First-principles data

LiSbS₂ [R3̄] was studied in derived from HSE06, and from the study of doping limits (r²SCAN+rVV10, against HSE06's band edges), where its doping-limit window width equals 0.14 eV.
Within derived from HSE06, and from the study of doping limits (r²SCAN, against HSE06's band edges), Zn₂PCl [I4̄2d] is found to have a doping-limit window width of 1.09 eV.